[hybrid DFT (HSE06)] cristobalite-type BAsO4 (I-4), Cl on O's site: (+/-) CTL above the VBM = 4.29 eV, (+/-) CTL below the CBM = 2.57 eV
[r2SCAN with HSE06 band edges] Cu2ZnSiTe2S2 (C2), P on Si's site: (+/0) CTL above the VBM = 0.89 eV, (+/0) CTL below the CBM = 0.89 eV, (0/-) CTL above the VBM = 1.13 eV, (0/-) CTL below the CBM = 0.65 eV
[DD-RSH-CAM] wurtzite indium monophosphide (#186), Inᵢ defect: (3+/2+) CTL above the VBM = 0.03 eV, (3+/2+) CTL below the CBM = 1.51 eV, (2+/+) CTL above the VBM = 0.39 eV, (2+/+) CTL below the CBM = 1.15 eV, (+/0) CTL above the VBM = 1.54 eV, (+/0) CTL below the CBM = 0.00 eV
[hybrid DFT (HSE06)] AgGaGeS₄ (silver gallium germanium sulfide) (#82), Ga_{Ge} defect (remark: further charges may be stable): (+/0) CTL above the VBM = 0.07 eV, (+/0) CTL below the CBM = 3.00 eV, (0/-) CTL above the VBM = 0.43 eV, (0/-) CTL below the CBM = 2.65 eV
[r2SCAN with HSE06 band edges] Zn₂TaN₃ (#36), Nᵢ defect: (2+/+) CTL above the VBM = 0.54 eV, (2+/+) CTL below the CBM = 2.95 eV, (+/0) CTL above the VBM = 1.38 eV, (+/0) CTL below the CBM = 2.11 eV, (0/-) CTL above the VBM = 2.26 eV, (0/-) CTL below the CBM = 1.24 eV
[DD-RSH-CAM] Sr₂Si₂Se₅ (#14), v_{Se} defect, Wyck. 4e, frac. coords [0.09, 0.08, 0.94] (remark: further charges may be stable): (2+/0) CTL above the VBM = 1.03 eV, (2+/0) CTL below the CBM = 2.23 eV, (0/2-) CTL above the VBM = 2.71 eV, (0/2-) CTL below the CBM = 0.55 eV
[DFT (r2SCAN)] wurtzite aluminium nitride, Y_{Al}–Ga_{Al} (remark: at or just beyond a band edge in HSE06): (0/-) CTL above the VBM = 5.22 eV
[r2SCAN with HSE06 band edges] CaAl₄S₇ (#31), v_{S} defect, Wyckoff 4b, (x, y, z) = (0.12, 0.31, 0.31) (remark: further charges may be stable): (2+/0) CTL above the VBM = 1.66 eV, (2+/0) CTL below the CBM = 2.86 eV, (0/-) CTL above the VBM = 3.98 eV, (0/-) CTL below the CBM = 0.54 eV, (-/2-) CTL above the VBM = 4.04 eV, (-/2-) CTL below the CBM = 0.48 eV